Simulation summary

Formula, Space group, Case, Method, ε_⊥ (normal to the (100) plane) [%]
N-Nb2O5, C2/m, -1.5% biaxial strain in the (100) plane, HSE06, 1.524